MgInF₃ (C2/m) by r2SCAN+rVV10 → vibrational entropy at 50 K 24.0 J/(mol K), vibrational entropy at 100 K 54.5 J/(mol K), vibrational entropy at 200 K 107.5 J/(mol K), vibrational entropy at 298 K 147.5 J/(mol K), vibrational entropy at 600 K 228.0 J/(mol K), vibrational entropy at 1000 K 290.0 J/(mol K)
InSn₂Se₄ (I4̄2d) by r2SCAN+rVV10 → vibrational entropy at 50 K 59.5 J/(mol K), vibrational entropy at 100 K 140.0 J/(mol K), vibrational entropy at 200 K 247.1 J/(mol K), vibrational entropy at 298 K 314.3 J/(mol K), vibrational entropy at 600 K 434.0 J/(mol K), vibrational entropy at 1000 K 522.9 J/(mol K)
Ca₃Cu₂O₅ (Immm) by r²SCAN → vibrational entropy at 50 K 8 J/(mol K), vibrational entropy at 100 K 43 J/(mol K), vibrational entropy at 200 K 134 J/(mol K), vibrational entropy at 298 K 210 J/(mol K), vibrational entropy at 600 K 367 J/(mol K), vibrational entropy at 1000 K 491 J/(mol K)
FeSn(PO4)2 (P21/m) by r2SCAN+U → vibrational entropy at 50 K 11 J/(mol K), vibrational entropy at 100 K 47 J/(mol K), vibrational entropy at 200 K 126 J/(mol K), vibrational entropy at 298 K 196 J/(mol K), vibrational entropy at 600 K 356 J/(mol K), vibrational entropy at 1000 K 496 J/(mol K)
Mn₂Te₃O₈ (C2/c) by r2SCAN+U → vibrational entropy at 50 K 31 J/(mol K), vibrational entropy at 100 K 94 J/(mol K), vibrational entropy at 200 K 211 J/(mol K), vibrational entropy at 298 K 304 J/(mol K), vibrational entropy at 600 K 502 J/(mol K), vibrational entropy at 1000 K 660 J/(mol K)
C₄H₈CuN₂O₆ (P2₁/c) by r2SCAN+rVV10 → vibrational entropy at 50 K 38 J/(mol K), vibrational entropy at 100 K 105 J/(mol K), vibrational entropy at 200 K 223 J/(mol K), vibrational entropy at 298 K 311 J/(mol K), vibrational entropy at 600 K 517 J/(mol K), vibrational entropy at 1000 K 712 J/(mol K)
perovskite gadolinium manganite (GdMnO3) by r2SCAN+U → vibrational entropy at 50 K 6.5 J/(mol K), vibrational entropy at 100 K 25.0 J/(mol K), vibrational entropy at 200 K 66.5 J/(mol K), vibrational entropy at 298 K 102.5 J/(mol K), vibrational entropy at 600 K 179.0 J/(mol K), vibrational entropy at 1000 K 240.5 J/(mol K)
Ca3TaN3 (Cmcm) by r²SCAN → vibrational entropy at 50 K 10.5 J/(mol K), vibrational entropy at 100 K 42.0 J/(mol K), vibrational entropy at 200 K 110.6 J/(mol K), vibrational entropy at 298 K 163.8 J/(mol K), vibrational entropy at 600 K 273.0 J/(mol K), vibrational entropy at 1000 K 359.1 J/(mol K)
ordered Hf₀.₈Ti₀.₂C (I4/m) by r²SCAN → vibrational entropy at 50 K 1.8 J/(mol K), vibrational entropy at 100 K 9.0 J/(mol K), vibrational entropy at 200 K 24.2 J/(mol K), vibrational entropy at 298 K 37.4 J/(mol K), vibrational entropy at 600 K 67.0 J/(mol K), vibrational entropy at 1000 K 91.2 J/(mol K)
MgCrF₄ (C2/c) by r2SCAN+U → vibrational entropy at 50 K 8.4 J/(mol K), vibrational entropy at 100 K 32.4 J/(mol K), vibrational entropy at 200 K 87.0 J/(mol K), vibrational entropy at 298 K 132.6 J/(mol K), vibrational entropy at 600 K 226.8 J/(mol K), vibrational entropy at 1000 K 300.6 J/(mol K)
hafnium tritelluride (HfTe3) (P2₁/m) by r2SCAN+rVV10 → vibrational entropy at 50 K 28.4 J/(mol K), vibrational entropy at 100 K 74.8 J/(mol K), vibrational entropy at 200 K 136.4 J/(mol K), vibrational entropy at 298 K 174.8 J/(mol K), vibrational entropy at 600 K 243.6 J/(mol K), vibrational entropy at 1000 K 294.4 J/(mol K)
ordered Ba₀.₂₅Sr₀.₇₅F₂ (Pm3̄m) by r²SCAN → vibrational entropy at 50 K 6.0 J/(mol K), vibrational entropy at 100 K 23.7 J/(mol K), vibrational entropy at 200 K 59.4 J/(mol K), vibrational entropy at 298 K 85.5 J/(mol K), vibrational entropy at 600 K 135.3 J/(mol K), vibrational entropy at 1000 K 172.8 J/(mol K)
titanium monoselenide (TiSe) (Pnma) by r²SCAN → vibrational entropy at 50 K 3.4 J/(mol K), vibrational entropy at 100 K 16.0 J/(mol K), vibrational entropy at 200 K 40.6 J/(mol K), vibrational entropy at 298 K 58.4 J/(mol K), vibrational entropy at 600 K 91.8 J/(mol K), vibrational entropy at 1000 K 117.0 J/(mol K)
Ti₃TaC₄ (Cmmm) by r²SCAN → vibrational entropy at 100 K 20.0 J/(mol K), vibrational entropy at 200 K 68.0 J/(mol K), vibrational entropy at 298 K 116.0 J/(mol K), vibrational entropy at 600 K 229.6 J/(mol K), vibrational entropy at 1000 K 325.6 J/(mol K)
K2PtBr4 (P4/mmm) by r2SCAN+rVV10 → vibrational entropy at 50 K 62.3 J/(mol K), vibrational entropy at 100 K 141.4 J/(mol K), vibrational entropy at 200 K 247.1 J/(mol K), vibrational entropy at 298 K 314.3 J/(mol K), vibrational entropy at 600 K 434.0 J/(mol K), vibrational entropy at 1000 K 522.9 J/(mol K)
Sc₃N₂ (P3̄m1) by r²SCAN → vibrational entropy at 50 K 2.0 J/(mol K), vibrational entropy at 100 K 13.5 J/(mol K), vibrational entropy at 200 K 51.0 J/(mol K), vibrational entropy at 298 K 86.5 J/(mol K), vibrational entropy at 600 K 163.0 J/(mol K), vibrational entropy at 1000 K 224.0 J/(mol K)
BaGa₄Sb₂O₁₂ (I4/m) by r²SCAN → vibrational entropy at 50 K 23 J/(mol K), vibrational entropy at 100 K 82 J/(mol K), vibrational entropy at 200 K 220 J/(mol K), vibrational entropy at 298 K 344 J/(mol K), vibrational entropy at 600 K 623 J/(mol K), vibrational entropy at 1000 K 853 J/(mol K)
C₅H₆AgClN₂O₄ (P1̄) by r2SCAN+rVV10 → vibrational entropy at 50 K 55 J/(mol K), vibrational entropy at 100 K 116 J/(mol K), vibrational entropy at 200 K 207 J/(mol K), vibrational entropy at 298 K 279 J/(mol K), vibrational entropy at 600 K 466 J/(mol K), vibrational entropy at 1000 K 648 J/(mol K)
CoAs2O4 (P42/m) by r2SCAN+U → vibrational entropy at 50 K 12.6 J/(mol K), vibrational entropy at 100 K 42.0 J/(mol K), vibrational entropy at 200 K 100.8 J/(mol K), vibrational entropy at 298 K 150.5 J/(mol K), vibrational entropy at 600 K 256.2 J/(mol K), vibrational entropy at 1000 K 340.9 J/(mol K)
CsAgCl₂ (P4/nmm) by r2SCAN+rVV10 → vibrational entropy at 50 K 46.0 J/(mol K), vibrational entropy at 100 K 95.2 J/(mol K), vibrational entropy at 200 K 156.8 J/(mol K), vibrational entropy at 298 K 195.2 J/(mol K), vibrational entropy at 600 K 264.0 J/(mol K), vibrational entropy at 1000 K 314.8 J/(mol K)
BaCuAsS₄ (I4̄) by r2SCAN+rVV10 → vibrational entropy at 50 K 39.2 J/(mol K), vibrational entropy at 100 K 95.2 J/(mol K), vibrational entropy at 200 K 182.0 J/(mol K), vibrational entropy at 298 K 243.6 J/(mol K), vibrational entropy at 600 K 359.8 J/(mol K), vibrational entropy at 1000 K 447.3 J/(mol K)
AgCrTe₂ (R3m) by r2SCAN+rVV10 → vibrational entropy at 50 K 31.6 J/(mol K), vibrational entropy at 100 K 73.6 J/(mol K), vibrational entropy at 200 K 132.4 J/(mol K), vibrational entropy at 298 K 170.4 J/(mol K), vibrational entropy at 600 K 238.4 J/(mol K), vibrational entropy at 1000 K 289.2 J/(mol K)
MgSb₄Te₇ (P3̄m1) by r2SCAN+rVV10 → vibrational entropy at 50 K 106 J/(mol K), vibrational entropy at 100 K 253 J/(mol K), vibrational entropy at 200 K 442 J/(mol K), vibrational entropy at 298 K 557 J/(mol K), vibrational entropy at 600 K 764 J/(mol K), vibrational entropy at 1000 K 917 J/(mol K)
CaCuP4O12 (C2/c) by r²SCAN → vibrational entropy at 50 K 23 J/(mol K), vibrational entropy at 100 K 79 J/(mol K), vibrational entropy at 200 K 194 J/(mol K), vibrational entropy at 298 K 297 J/(mol K), vibrational entropy at 600 K 533 J/(mol K), vibrational entropy at 1000 K 738 J/(mol K)
MgV2O6 (C2/c) by r²SCAN → vibrational entropy at 50 K 12.6 J/(mol K), vibrational entropy at 100 K 42.3 J/(mol K), vibrational entropy at 200 K 110.7 J/(mol K), vibrational entropy at 298 K 168.3 J/(mol K), vibrational entropy at 600 K 297.0 J/(mol K), vibrational entropy at 1000 K 403.2 J/(mol K); vs expt.: MgV2O6 (C2/m): standard entropy 160.8 J/(mol K) (298 K)
stannite copper cadmium germanium selenide (Cu2CdGeSe4) by r²SCAN → vibrational entropy at 50 K 48.0 J/(mol K), vibrational entropy at 100 K 122.4 J/(mol K), vibrational entropy at 200 K 235.2 J/(mol K), vibrational entropy at 298 K 309.6 J/(mol K), vibrational entropy at 600 K 445.6 J/(mol K), vibrational entropy at 1000 K 546.4 J/(mol K)
HoCu₃Fe₄O₁₂ (Im3̄) by r2SCAN+U → vibrational entropy at 50 K 22 J/(mol K), vibrational entropy at 100 K 82 J/(mol K), vibrational entropy at 200 K 232 J/(mol K), vibrational entropy at 298 K 368 J/(mol K), vibrational entropy at 600 K 668 J/(mol K), vibrational entropy at 1000 K 910 J/(mol K)
C4H10CdCl4F6N2 (C2/c) by r2SCAN+rVV10 → vibrational entropy at 50 K 84 J/(mol K), vibrational entropy at 100 K 194 J/(mol K), vibrational entropy at 200 K 362 J/(mol K), vibrational entropy at 298 K 486 J/(mol K), vibrational entropy at 600 K 764 J/(mol K), vibrational entropy at 1000 K 1023 J/(mol K)
Hf₂TiC₃ (P3̄m1) by r²SCAN → vibrational entropy at 50 K 4.8 J/(mol K), vibrational entropy at 100 K 23.4 J/(mol K), vibrational entropy at 200 K 66.6 J/(mol K), vibrational entropy at 298 K 106.2 J/(mol K), vibrational entropy at 600 K 193.8 J/(mol K), vibrational entropy at 1000 K 266.4 J/(mol K)
La₄FeGa₃O₁₂ (P1̄) by r2SCAN+U → vibrational entropy at 50 K 28 J/(mol K), vibrational entropy at 100 K 108 J/(mol K), vibrational entropy at 200 K 286 J/(mol K), vibrational entropy at 298 K 434 J/(mol K), vibrational entropy at 600 K 744 J/(mol K), vibrational entropy at 1000 K 988 J/(mol K)
ordered Cd₀.₅Zn₀.₅SnAs₂ (I4̄) by r2SCAN+rVV10 → vibrational entropy at 50 K 23.2 J/(mol K), vibrational entropy at 100 K 58.8 J/(mol K), vibrational entropy at 200 K 114.0 J/(mol K), vibrational entropy at 298 K 150.8 J/(mol K), vibrational entropy at 600 K 218.4 J/(mol K), vibrational entropy at 1000 K 269.2 J/(mol K)
Na₂PtO₃ (Fddd) by r²SCAN → vibrational entropy at 50 K 5.4 J/(mol K), vibrational entropy at 100 K 24.0 J/(mol K), vibrational entropy at 200 K 71.4 J/(mol K), vibrational entropy at 298 K 113.4 J/(mol K), vibrational entropy at 600 K 205.2 J/(mol K), vibrational entropy at 1000 K 278.4 J/(mol K)